We ran WC on Ge6SSe3Te2 (space group P3m1) (remark: doubtful: it includes the strain energy of another functional's geometry) and found that its formation energy is -0.2 eV atom⁻¹.

We ran PBEsol+SOC on MnFePtGa (space group F-43m) and found that its DOS within ~0.2 eV of E_F is 0.686 states/eV per atom, its maximum local spin moment is 2.957 Bohr magnetons and its largest orbital moment magnitude on any atom is 0.045 Bohr magnetons.

We ran DFT (r2SCAN) on LiCe5S8 (space group I-4) and found that its magnetisation μ_0M is 0.18 T.

When ScMn3Pt12 (space group P4/mmm) is calculated with MACE-MPA-0 (machine-learned potential), the minimum optical phonon frequency ω_min at the Γ point (imaginary modes negative) is 49.56 cm-1.

When KW3Cl9 (space group P-31m) is calculated with hybrid DFT (HSE06), the high-frequency dielectric constant is 3.78, the refractive index (RI) is 1.94, the optical anisotropy Δn is 0.013, the below-gap reflectance is 0.103 and the electronic polarizability is 38.7 Å³ per formula unit.

When Ba6Rh2S (space group R-3) is calculated with DFT (r2SCAN), the n(Ba 5p) per atom summed over filled states is 6.0, the centroid of the occupied Ba 5p PDOS (E_F = 0) is -14.15 eV, the n(Rh 4d) per atom summed over filled states is 9.1, the centroid of the occupied Rh 4d PDOS (E_F = 0) is -1.70 eV, the n(S 3p) per atom summed over filled states is 5.5 and the centroid of the occupied S 3p PDOS (E_F = 0) is -3.48 eV.

When negative charge carriers (e⁻) in BaTeSe (space group Imm2) is calculated with HSE06 with spin–orbit coupling, the Seebeck coefficient S at T = 300 K and doping concentration 1e+21 cm⁻³ is -2 μV/K.

We ran optB88-vdW on a neutral native tungsten interstitial (W_i) in HfW2C2 (space group R-3m) (35-atom cell) and found that its DOS within ~0.4 eV of E_F is 0.434 states/eV per atom.

We ran r2SCAN with spin–orbit coupling on Bi2PdO4 (space group P4/ncc) (remark: The undoped crystal's own electrons and holes change the coefficient by 10 μV/K or more up to 10¹⁹ per cm³ at 300 K, up to 10²⁰ at 600 K and up to 10²⁰ at 900 K, and the second set's often at heavier doping and lower temperature too. Those values hang on the gap, and on giving electrons and holes the same relaxation time. r2SCAN usually makes a gap too narrow. HSE06 gives these bands a gap of 1.43 eV) and found that its S (undoped, 600 K) is 15 μV/K and its S (undoped, 900 K) is 8 μV/K.

We ran r2SCAN+rVV10 on ZrSe2S (space group P2_1/m) and found that its rms vibrational amplitude of zirconium along a single axis at T = 298 K is 0.081 Å, its rms vibrational amplitude of selenium along a single axis at T = 298 K is 0.095 Å and its rms vibrational amplitude of sulfur along a single axis at T = 298 K is 0.105 Å.

When AgZnAlTe3 (space group Cm) is calculated with hybrid DFT (HSE06), the computed min. direct gap is 1.540 eV.

We ran DFT (r2SCAN) on IrSe2 (space group Pnma) and found that its E above hull is 0.0 meV/atom, its crystal binding energy relative to isolated atoms is 4.48 eV atom⁻¹, its theoretical density is 9.78 g/cm³ and its formation energy with SOC is -0.410 eV atom⁻¹.

When Ni20Al3B6 (space group Fm-3m) is calculated with DFT (r2SCAN), the Ni–B nearest-neighbor distance is 2.06 Å and the Ni–Al nearest-neighbor distance is 2.38 Å.

Measurements on PbO2 (β, P42/mnm) find an optical gap of 1.7 eV. We ran r2SCAN with spin–orbit coupling on PbO2 (space group I4_1/amd) and found that its electronic band gap at the r2SCAN+SOC level is 0.18 eV.

When C10H8Br2CdCl2N2 (space group P2_1/c) is calculated with hybrid DFT (HSE06), the computed direct band gap is 4.47 eV and the computed energy gap including spin-orbit interaction is 4.14 eV.

When MnSnPb (space group Ima2) is calculated with DFT (r2SCAN), the DOS within ~0.2 eV of E_F is 0.674 states/eV per atom, the spin polarisation in the vicinity of the Fermi level is -30.89 % and the maximum local spin moment is 3.436 Bohr magnetons.

We ran r2SCAN+rVV10 on SiC(110) (F-43m) with a BiGaO3(001) overlayer and found that its work of separation per unit area is 2.21 J m-2, its closest atomic contact across the interface is 1.66 Å and its interface dipole potential step ΔV is -0.29 eV.

We ran r2SCAN+rVV10 on amorphous Si62Mg17Y11B10 oxynitride with 20% N (remark: a learned potential made the glass) and found that its average BEC of B is 2.02 e, its average BEC of Mg is 2.10 e, its average BEC of N is -2.08 e, its average BEC of O is -1.80 e, its average BEC of Si is 3.16 e and its average BEC of Y is 3.61 e.

We ran TM on Ba2SnAl (space group R3m) (remark: doubtful) and found that its DOS within ~0.2 eV of E_F is 0.806 states/eV per atom and its mean carrier speed at the Fermi energy is 3.132 10⁵ m/s.

When TiNiZn5 (space group P4/mmm) (+0.8% biaxial strain in the (001) plane) is calculated with DFT (r2SCAN), the DOS within ~0.2 eV of E_F is 0.412 states/eV per atom and the average in-plane stress (σ_xx + σ_yy)/2 (tensile > 0) is 0.529 GPa.

We ran r2SCAN+rVV10 on Rb2Si2S5 (space group C2/c) and found that its highest phonon frequency ω_max is 644 cm-1, its arithmetic mean of the phonon frequencies is 238 cm-1, its Debye temp. (from avg. phonon frequency) is 457 K, its maximum phonon gap width Δω_max is 99 cm-1, its zero-point vibrational energy (ZPVE) is 44.4 meV/atom and its constant-volume specific heat (Cv, 298 K) is 0.500 kJ/(kg K).

We ran DFT (r2SCAN) on LiSrHg2F8 (space group P-1) and found that its magnetisation μ_0M is 0.068 T and its spin polarization at the Fermi level is -100 %.

When dilute-limit Co incorporation in B27-TiB is calculated with DFT (r2SCAN) (remark: it replaces B; with a chemical potential of -1.79 eV for the replaced atom), the heat of solution ΔH_sol from the pure element is 1.04 eV.

When ThCr2Si2 (space group I4/mmm) is calculated with r2SCAN with spin–orbit coupling, the m_L(Cr) with spins along the c direction is -0.027 Bohr magnetons and the m_orb(Cr) for M ∥ a is -0.031 Bohr magnetons.